Computed values

With PET-OMat-S+D3(BJ) (machine-learned potential), we obtain for AlGa3As4 [Pm, monoclinic] a conventional cell volume of 183.2 Å³ and a number of formula units Z of 1.
Calculations on Al4PdRhSc2 [Amm2, orthorhombic] with DFT (r2SCAN) yield a unit cell volume (16 atoms) of 274.2 Å³.
Calculations on InPdPt2 [P4/mmm, tetragonal] with DFT (r2SCAN) yield a cell volume (4 atoms) of 64.44 Å³ and a volume per atom of 16.11 Å³.
Calculations on AlGaP2 [P-4m2, tetragonal] with PBE+D3(BJ) yield a volume of the unit cell of 81.95 Å³ and a number of formula units Z of 1.
With r2SCAN+rVV10, we obtain for KBaYBr6 [P-31c] a unit-cell volume (Z = 2) of 689.8 Å³.
Calculations on Be2ZnTe3 [Cc, monoclinic] with r2SCAN+rVV10 yield a volume of the unit cell (24 atoms) of 582.7 Å³.
Calculations on rock-salt magnesium sulfide with DFT-PBEsol yield a cell volume V (Z = 4) of 139.0 Å³.
With DFT (r2SCAN), we obtain for Y3InSbAsTe2 [R3m] a unit cell volume (hexagonal axes, Z = 3) of 724.6 Å³.
With DFT-PBEsol, we obtain for ordered In0.5Ga0.5As0.25P0.75 [Pmm2, orthorhombic] a unit cell volume (8 atoms) of 186.3 Å³ and a volume per atom of 23.28 Å³.
Calculations on C16H24B2P2 [P-1, triclinic] with rVV10 yield a volume of the unit cell of 409.1 Å³ and a number of formula units Z of 1.
With DFT (r2SCAN), we obtain for Pt2Rh2Ca3Ge4 [Immm, orthorhombic] a unit cell volume of 433.6 Å³ and a number of atoms in the cell of 22.
Calculations on IrAlIn2S6 [R3, rhombohedral] with r2SCANh yield a unit cell volume (hexagonal axes, 30 atoms) of 579.3 Å³ and a volume per atom of 19.31 Å³.
Calculations on Ti2YO5 [C2/c, monoclinic] with r2SCAN+U yield a cell volume V (Z = 4) of 404.5 Å³.
Calculations on arsenic trichloride [R-3, rhombohedral] with HSE06+D3 yield a unit cell volume (hexagonal axes, Z = 6) of 825.0 Å³.
Calculations on manganese antimonate [P321, trigonal] with r2SCAN+U yield a conventional cell volume (27 atoms) of 320.8 Å³.
With DFT (r2SCAN), we obtain for IrSrGeSi2 [I4mm, tetragonal] a conventional cell volume (10 atoms) of 188.4 Å³.
With CHGNet 0.3.0+D3(BJ) (machine-learned potential), we obtain for strontium dialuminate [C2/c, monoclinic] a unit cell volume of 633.0 Å³ and a number of atoms in the cell of 48.
Calculations on Al4InCd3Sc4Ag4 [Immm, orthorhombic] with PET-MAD-S 1.6 (machine-learned potential) yield a unit cell volume of 616.3 Å³ and a number of atoms in the cell of 32.
Calculations on AgMo [Cmmm, orthorhombic] with AM05 yield a cell volume V of 63.39 Å³ and a number of atoms in the cell of 4.
Calculations on Al2O2Se [I4/mmm] with r2SCAN+rVV10 yield a unit-cell volume of 122.3 Å³ and a number of atoms in the cell of 10.
Calculations on Mo2Cr4Ti [R-3m, rhombohedral] with SG4 yield a unit cell volume (hexagonal axes, Z = 3) of 273.1 Å³ and a volume per atom of 13.00 Å³.
With DFT-PBE, we obtain for Ti2SeS [Pmm2] a unit cell volume of 64.64 Å³ and a number of formula units Z of 1.
Calculations on Bi4Cu2Ag [R-3m, rhombohedral] with DFT-PBEsol yield a cell volume (hexagonal axes, Z = 3) of 501.7 Å³.
With hybrid DFT (HSE06), we obtain for MgLa2O4 [I4/mmm, tetragonal] a unit cell volume of 203.8 Å³ and a number of formula units Z of 2.
With DFT-PBEsol, we obtain for thenardite (sodium sulfate) a unit cell volume (Z = 8) of 707.7 Å³.
Calculations on Pd5Mo [Cmmm, orthorhombic] with hybrid DFT (HSE06) yield a unit cell volume of 177.6 Å³ and a number of formula units Z of 2.
With PET-OMat-S (machine-learned potential), we obtain for Pt3Mg [Pm-3m, cubic] a unit cell volume (Z = 1) of 62.06 Å³.
With PET-OMat-S (machine-learned potential), we obtain for Ba4H4Se4I3Br [Cm, monoclinic] a unit cell volume of 1155 Å³, a number of formula units Z of 2 and a volume per atom of 36.10 Å³.
Calculations on hcp cadmium with DFT-PBEsol yield a cell volume V (2 atoms) of 42.12 Å³.
Calculations on K4Na2SbBi [P-6m2] with DFT-PBEsol yield a volume of the conventional unit cell (Z = 1) of 300.3 Å³.
With DFT-PBEsol, we obtain for Zn3BeSe3S [R3m, rhombohedral] a volume of the conventional unit cell (hexagonal axes) of 482.1 Å³ and a number of formula units Z of 3.
With DFT (r2SCAN), we obtain for LiGe [P4/mmm, tetragonal] a unit cell volume (Z = 1) of 30.96 Å³.